compound	symmetry	theory	result
La$_7$Os$_4$C$_9$	C2/m, #12	r2SCAN	elastic tensor component C$_{46}$ -5.7 GPa
Fe$_6$CoRh$_5$	Immm, #71	r2SCAN	Fe–Co nearest-neighbor distance 2.52 Å; Fe–Rh nearest-neighbor distance 2.55 Å